LiVP2O7 in P21, at 300 K; r²SCAN+U; lattice thermal conductivity along the a axis: 6.2 W m-1 K-1; lattice contribution to the b-axis thermal conductivity: 5.4 W m-1 K-1; lattice thermal conductivity κ_l in the c direction: 5.1 W m-1 K-1
Ni3Mg2O8 in C2/m, T/K = 600; r²SCAN+U; lattice thermal conductivity κ_L: 11 W m-1 K-1; k_L (no isotope scattering): 11 W m-1 K-1; lattice thermal conductivity at a grain size of 100 nm: 8.0 W m-1 K-1; lattice thermal diffusivity: 2.8 mm²/s; constant-volume heat capacity: 3.88 MJ/(m³ K); heat-capacity-weighted anharmonic linewidth-to-frequency ratio in percent: 1.8
CaCrO5P in C2/c, T/K = 600; r²SCAN+U; lattice thermal conductivity κ_L: 2.2 W m-1 K-1; k_L (no isotope scattering): 2.2 W m-1 K-1; lattice thermal conductivity at a grain size of 100 nm: 2.1 W m-1 K-1; lattice thermal diffusivity: 0.69 mm²/s; constant-volume heat capacity: 3.25 MJ/(m³ K); heat-capacity-weighted anharmonic linewidth-to-frequency ratio in percent: 6.1
huntite-type YAl3B4O12, T/K = 600; r2SCAN meta-GGA; lattice thermal conductivity along the a axis: 5.2 W m-1 K-1; lattice contribution to the b-axis thermal conductivity: 5.2 W m-1 K-1; lattice thermal conductivity κ_l in the c direction: 5.0 W m-1 K-1
BaLu2Te4 in Pnma, at 600 K; r²SCAN+rVV10; lattice thermal conductivity κ_L: 0.96 W m-1 K-1; k_L (no isotope scattering): 0.96 W m-1 K-1; lattice thermal conductivity at a grain size of 100 nm: 0.80 W m-1 K-1; lattice thermal diffusivity: 0.79 mm²/s; constant-volume heat capacity: 1.22 MJ/(m³ K); heat-capacity-weighted anharmonic linewidth-to-frequency ratio in percent: 2.7
Ba2ZnScB3O9 in P-1, T/K = 300; r2SCAN meta-GGA; lattice thermal conductivity κ_L: 2.4 W m-1 K-1; k_L (no isotope scattering): 2.4 W m-1 K-1; lattice thermal conductivity at a grain size of 100 nm: 1.7 W m-1 K-1; lattice thermal diffusivity: 1.1 mm²/s; constant-volume heat capacity: 2.15 MJ/(m³ K); heat-capacity-weighted anharmonic linewidth-to-frequency ratio in percent: 2.5
MnNa6Se4 in P6_3mc, T/K = 300; r²SCAN+rVV10; lattice thermal conductivity κ_L: 0.99 W m-1 K-1; k_L (no isotope scattering): 1.0 W m-1 K-1; lattice thermal conductivity at a grain size of 100 nm: 0.82 W m-1 K-1; lattice thermal diffusivity: 0.61 mm²/s; constant-volume heat capacity: 1.63 MJ/(m³ K); heat-capacity-weighted anharmonic linewidth-to-frequency ratio in percent: 4.0
Ga2ZnTe4 in I-42m, T/K = 600; r²SCAN+rVV10; lattice thermal conductivity along the a axis: 3.2 W m-1 K-1; lattice contribution to the b-axis thermal conductivity: 3.2 W m-1 K-1; lattice thermal conductivity κ_l in the c direction: 2.5 W m-1 K-1
Cr2AlAg2S6 in C2/m, T/K = 300; r2SCAN meta-GGA; lattice thermal conductivity κ_L: 6.1 W m-1 K-1; k_L (no isotope scattering): 6.1 W m-1 K-1; lattice thermal conductivity at a grain size of 100 nm: 4.1 W m-1 K-1; lattice thermal diffusivity: 3.3 mm²/s; constant-volume heat capacity: 1.81 MJ/(m³ K); heat-capacity-weighted anharmonic linewidth-to-frequency ratio in percent: 5.3
CaCr2O4 in Pnma, at 300 K; r²SCAN+U; lattice thermal conductivity along the a axis: 14 W m-1 K-1; lattice contribution to the b-axis thermal conductivity: 31 W m-1 K-1; lattice thermal conductivity κ_l in the c direction: 16 W m-1 K-1
Sc2ZnGeO6 in R3, T/K = 600; r2SCAN meta-GGA; lattice thermal conductivity along the a axis: 2.9 W m-1 K-1; lattice contribution to the b-axis thermal conductivity: 2.9 W m-1 K-1; lattice thermal conductivity κ_l in the c direction: 3.0 W m-1 K-1
SrSiF in R-3m, T/K = 300; r2SCAN meta-GGA; lattice thermal conductivity κ_L: 8.3 W m-1 K-1; k_L (no isotope scattering): 8.4 W m-1 K-1; lattice thermal conductivity at a grain size of 100 nm: 5.0 W m-1 K-1; lattice thermal diffusivity: 4.6 mm²/s; constant-volume heat capacity: 1.81 MJ/(m³ K); heat-capacity-weighted anharmonic linewidth-to-frequency ratio in percent: 1.3
Sc4N2S3 in C2/m, T/K = 600; r2SCAN meta-GGA; lattice thermal conductivity along the a axis: 3.6 W m-1 K-1; lattice contribution to the b-axis thermal conductivity: 6.0 W m-1 K-1; lattice thermal conductivity κ_l in the c direction: 3.7 W m-1 K-1
PdFeOTe in P4/nmm, T/K = 300; r2SCAN meta-GGA (remark: metallic, and in good metals electrons carry most of the heat; the lattice part leaves out scattering by electrons, so may be too high); lattice thermal conductivity along the a axis: 4.3 W m-1 K-1; lattice contribution to the b-axis thermal conductivity: 4.3 W m-1 K-1; lattice thermal conductivity κ_l in the c direction: 1.3 W m-1 K-1
PdLa3O6 in R-3, T/K = 300; r2SCAN meta-GGA; lattice thermal conductivity κ_L: 5.1 W m-1 K-1; k_L (no isotope scattering): 5.1 W m-1 K-1; lattice thermal conductivity at a grain size of 100 nm: 3.1 W m-1 K-1; lattice thermal diffusivity: 2.3 mm²/s; constant-volume heat capacity: 2.27 MJ/(m³ K); heat-capacity-weighted anharmonic linewidth-to-frequency ratio in percent: 2.2
Ga2CuAgTe2Se2 in C2, T/K = 300; r²SCAN+rVV10; lattice thermal conductivity κ_L: 2.2 W m-1 K-1; k_L (no isotope scattering): 2.2 W m-1 K-1; lattice thermal conductivity at a grain size of 100 nm: 1.3 W m-1 K-1; lattice thermal diffusivity: 1.4 mm²/s; constant-volume heat capacity: 1.55 MJ/(m³ K); heat-capacity-weighted anharmonic linewidth-to-frequency ratio in percent: 2.9
Cr4CoAgSe8 in F-43m, T/K = 300; r2SCAN meta-GGA (remark: metallic, and in good metals electrons carry most of the heat; the lattice part leaves out scattering by electrons, so may be too high); lattice thermal conductivity κ_L: 6.0 W m-1 K-1; k_L (no isotope scattering): 6.1 W m-1 K-1; lattice thermal conductivity at a grain size of 100 nm: 2.8 W m-1 K-1; lattice thermal diffusivity: 3.2 mm²/s; constant-volume heat capacity: 1.85 MJ/(m³ K); heat-capacity-weighted anharmonic linewidth-to-frequency ratio in percent: 0.84
MgAl2S4 in R-3m, at 300 K; r²SCAN+rVV10; lattice thermal conductivity along the a axis: 25 W m-1 K-1; lattice contribution to the b-axis thermal conductivity: 25 W m-1 K-1; lattice thermal conductivity κ_l in the c direction: 3.9 W m-1 K-1
HgTlAsS3 in Cmce, T/K = 300; r²SCAN+rVV10; lattice thermal conductivity along the a axis: 0.51 W m-1 K-1; lattice contribution to the b-axis thermal conductivity: 0.62 W m-1 K-1; lattice thermal conductivity κ_l in the c direction: 0.33 W m-1 K-1
T′-CuNd2O4, T/K = 300; r2SCAN meta-GGA; lattice thermal conductivity κ_L: 7.3 W m-1 K-1; k_L (no isotope scattering): 7.4 W m-1 K-1; lattice thermal conductivity at a grain size of 100 nm: 5.3 W m-1 K-1; lattice thermal diffusivity: 2.9 mm²/s; constant-volume heat capacity: 2.53 MJ/(m³ K); heat-capacity-weighted anharmonic linewidth-to-frequency ratio in percent: 2.6
AlGeTe in R-3m, T/K = 600; r²SCAN+rVV10; lattice thermal conductivity along the a axis: 12 W m-1 K-1; lattice contribution to the b-axis thermal conductivity: 12 W m-1 K-1; lattice thermal conductivity κ_l in the c direction: 0.89 W m-1 K-1
ScInB2O6 in R-3, T/K = 600; r2SCAN meta-GGA; lattice thermal conductivity κ_L: 6.6 W m-1 K-1; k_L (no isotope scattering): 6.8 W m-1 K-1; lattice thermal conductivity at a grain size of 100 nm: 4.8 W m-1 K-1; lattice thermal diffusivity: 1.9 mm²/s; constant-volume heat capacity: 3.42 MJ/(m³ K); heat-capacity-weighted anharmonic linewidth-to-frequency ratio in percent: 2.4
MoVF6 in R-3, T/K = 300; r²SCAN+U; lattice thermal conductivity κ_L: 9.8 W m-1 K-1; k_L (no isotope scattering): 9.9 W m-1 K-1; lattice thermal conductivity at a grain size of 100 nm: 7.0 W m-1 K-1; lattice thermal diffusivity: 3.8 mm²/s; constant-volume heat capacity: 2.59 MJ/(m³ K); heat-capacity-weighted anharmonic linewidth-to-frequency ratio in percent: 2.4
FeSeS in Pmn2_1, T/K = 600; r2SCAN meta-GGA; lattice thermal conductivity κ_L: 12 W m-1 K-1; k_L (no isotope scattering): 13 W m-1 K-1; lattice thermal conductivity at a grain size of 100 nm: 9.2 W m-1 K-1; lattice thermal diffusivity: 4.7 mm²/s; constant-volume heat capacity: 2.67 MJ/(m³ K); heat-capacity-weighted anharmonic linewidth-to-frequency ratio in percent: 0.60
AlCoLa2O6 in R-3, T/K = 300; r²SCAN+U; lattice thermal conductivity along the a axis: 5.0 W m-1 K-1; lattice contribution to the b-axis thermal conductivity: 5.0 W m-1 K-1; lattice thermal conductivity κ_l in the c direction: 6.7 W m-1 K-1
ordered In0.5Ga0.5N in I-42d, T/K = 300; r2SCAN meta-GGA; lattice thermal conductivity along the a axis: 64 W m-1 K-1; lattice contribution to the b-axis thermal conductivity: 64 W m-1 K-1; lattice thermal conductivity κ_l in the c direction: 61 W m-1 K-1
CrTaO4 in I41md, at 600 K; r²SCAN+U; lattice thermal conductivity κ_L: 7.0 W m-1 K-1; k_L (no isotope scattering): 7.0 W m-1 K-1; lattice thermal conductivity at a grain size of 100 nm: 4.7 W m-1 K-1; lattice thermal diffusivity: 2.0 mm²/s; constant-volume heat capacity: 3.48 MJ/(m³ K); heat-capacity-weighted anharmonic linewidth-to-frequency ratio in percent: 2.9
Tm2OS2 in P2_1/c, T/K = 300; r2SCAN meta-GGA; lattice thermal conductivity along the a axis: 3.4 W m-1 K-1; lattice contribution to the b-axis thermal conductivity: 4.3 W m-1 K-1; lattice thermal conductivity κ_l in the c direction: 3.8 W m-1 K-1
γ-MoCuO4 in P-1, T/K = 600; r2SCAN meta-GGA; lattice thermal conductivity κ_L: 1.7 W m-1 K-1; k_L (no isotope scattering): 1.7 W m-1 K-1; lattice thermal conductivity at a grain size of 100 nm: 1.6 W m-1 K-1; lattice thermal diffusivity: 0.58 mm²/s; constant-volume heat capacity: 2.98 MJ/(m³ K); heat-capacity-weighted anharmonic linewidth-to-frequency ratio in percent: 6.9
Au2BaO4 in I4_1/a, T/K = 300; r2SCAN meta-GGA; lattice thermal conductivity κ_L: 12 W m-1 K-1; k_L (no isotope scattering): 12 W m-1 K-1; lattice thermal conductivity at a grain size of 100 nm: 6.4 W m-1 K-1; lattice thermal diffusivity: 5.4 mm²/s; constant-volume heat capacity: 2.15 MJ/(m³ K); heat-capacity-weighted anharmonic linewidth-to-frequency ratio in percent: 1.5
NbCaSbO6 in P-31c, T/K = 300; r2SCAN meta-GGA; lattice thermal conductivity along the a axis: 7.6 W m-1 K-1; lattice contribution to the b-axis thermal conductivity: 7.6 W m-1 K-1; lattice thermal conductivity κ_l in the c direction: 3.7 W m-1 K-1
AlGaZnO4 in Imma, T/K = 300; r2SCAN meta-GGA; lattice thermal conductivity κ_L: 24 W m-1 K-1; k_L (no isotope scattering): 24 W m-1 K-1; lattice thermal conductivity at a grain size of 100 nm: 11 W m-1 K-1; lattice thermal diffusivity: 7.9 mm²/s; constant-volume heat capacity: 3.01 MJ/(m³ K); heat-capacity-weighted anharmonic linewidth-to-frequency ratio in percent: 1.2